At the r2SCAN+rVV10 level, B2SeS2 (space group Cm) shows a unit cell volume of 191.7 Å³ and a number of atoms in the cell of 10.